{"formula": "rock salt InAs", "measured": "InAs (zincblende, F-43m): cohesive energy 600 kJ/mol (heat of atomization at 298 K, from thermochemical data)", "xc": "the RPA on formation and cohesion (on r2SCAN's orbitals)", "E_coh (RPA) [eV/atom]": 2.74}
{"formula": "Sr2CoO4", "sg": "I4/mmm", "xc": "the RPA on formation and cohesion (on r2SCAN's orbitals)", "E_coh (RPA) [eV/atom]": 4.68}
{"formula": "InAlO3", "sg": "P6_3/mmc", "xc": "the RPA on formation and cohesion (on r2SCAN's orbitals)", "E_coh (RPA) [eV/atom]": 5.22}
{"formula": "SrMo6Se8", "sg": "R-3", "xc": "the RPA on formation and cohesion (on r2SCAN's orbitals)", "E_coh (RPA) [eV/atom]": 4.72, "formation energy in the random phase approximation [eV/atom]": -0.817}